Simulation summary

Compound & Space group & System & Method & Remark & Result \\
\hline
GaAs & P4$_2$/mnm, tetragonal & hole transport & r2SCAN+SOC & The undoped crystal's own electrons and holes change the coefficient by 10 μV/K or more up to 10¹⁸ per cm³ at 900 K, and the second set's often at heavier doping and lower temperature too. Those values hang on the gap, and on giving electrons and holes the same relaxation time. r2SCAN usually makes a gap too narrow. HSE06 gives these bands a gap of 1.24 eV & Seebeck coefficient S at T = 900 K and doping concentration 1e+18 cm⁻³ 540 μV K⁻¹; Seebeck coefficient S at T = 900 K and doping concentration 1e+19 cm⁻³ 420 μV K⁻¹; Seebeck coefficient S at T = 900 K and doping concentration 1e+20 cm⁻³ 234 μV K⁻¹; Seebeck coefficient S at T = 900 K and doping concentration 1e+21 cm⁻³ 106 μV K⁻¹ \\
BiSe$_2$ & C2/m, monoclinic & hole transport & HSE06+SOC & - & Seebeck coefficient S at T = 900 K and doping concentration 1e+18 cm⁻³ 597 μV K⁻¹; Seebeck coefficient S at T = 900 K and doping concentration 1e+19 cm⁻³ 551 μV K⁻¹; Seebeck coefficient S at T = 900 K and doping concentration 1e+20 cm⁻³ 358 μV K⁻¹; Seebeck coefficient S at T = 900 K and doping concentration 1e+21 cm⁻³ 178 μV K⁻¹ \\
La$_2$Mo$_2$O$_9$ & P1, triclinic & hole transport & HSE06+SOC & The holes are so heavy that they may hop rather than move in bands, which the calculation assumes & Seebeck coefficient S at T = 900 K and doping concentration 1e+18 cm⁻³ 821 μV K⁻¹; Seebeck coefficient S at T = 900 K and doping concentration 1e+19 cm⁻³ 622 μV K⁻¹; Seebeck coefficient S at T = 900 K and doping concentration 1e+20 cm⁻³ 424 μV K⁻¹; Seebeck coefficient S at T = 900 K and doping concentration 1e+21 cm⁻³ 224 μV K⁻¹ \\
ZrSe$_2$ & P6$_3$mc, hexagonal & hole transport & r2SCAN+SOC & The undoped crystal's own electrons and holes change the coefficient by 10 μV/K or more up to 10¹⁸ per cm³ at 600 K and up to 10¹⁹ at 900 K, and the second set's often at heavier doping and lower temperature too. Those values hang on the gap, and on giving electrons and holes the same relaxation time. r2SCAN usually makes a gap too narrow. HSE06 gives these bands a gap of 0.92 eV & Seebeck coefficient S at T = 900 K and doping concentration 1e+19 cm⁻³ 232 μV K⁻¹; Seebeck coefficient S at T = 900 K and doping concentration 1e+20 cm⁻³ 248 μV K⁻¹; Seebeck coefficient S at T = 900 K and doping concentration 1e+21 cm⁻³ 89 μV K⁻¹ \\
AlSiSe & R-3m & electrons & HSE06+SOC & - & Seebeck coefficient S at T = 900 K and doping concentration 1e+18 cm⁻³ -674 μV K⁻¹; Seebeck coefficient S at T = 900 K and doping concentration 1e+19 cm⁻³ -476 μV K⁻¹; Seebeck coefficient S at T = 900 K and doping concentration 1e+20 cm⁻³ -281 μV K⁻¹; Seebeck coefficient S at T = 900 K and doping concentration 1e+21 cm⁻³ -111 μV K⁻¹ \\
ZnSe & - & n-type carriers & HSE06+SOC & - & Seebeck coefficient S at T = 900 K and doping concentration 1e+18 cm⁻³ -384 μV K⁻¹; Seebeck coefficient S at T = 900 K and doping concentration 1e+19 cm⁻³ -197 μV K⁻¹; Seebeck coefficient S at T = 900 K and doping concentration 1e+20 cm⁻³ -66 μV K⁻¹ \\
Sc$_4$Zr$_3$O$_{12}$ & P1, triclinic & hole transport & r2SCAN+SOC & The holes are so heavy that they may hop rather than move in bands, which the calculation assumes & Seebeck coefficient S at T = 900 K and doping concentration 1e+18 cm⁻³ 816 μV K⁻¹; Seebeck coefficient S at T = 900 K and doping concentration 1e+19 cm⁻³ 617 μV K⁻¹; Seebeck coefficient S at T = 900 K and doping concentration 1e+20 cm⁻³ 419 μV K⁻¹; Seebeck coefficient S at T = 900 K and doping concentration 1e+21 cm⁻³ 221 μV K⁻¹ \\
Ba$_5$Bi$_2$OSe & P4/mmm, tetragonal & n-type carriers & HSE06+SOC & - & Seebeck coefficient S at T = 900 K and doping concentration 1e+19 cm⁻³ -286 μV K⁻¹; Seebeck coefficient S at T = 900 K and doping concentration 1e+20 cm⁻³ -164 μV K⁻¹; Seebeck coefficient S at T = 900 K and doping concentration 1e+21 cm⁻³ -109 μV K⁻¹ \\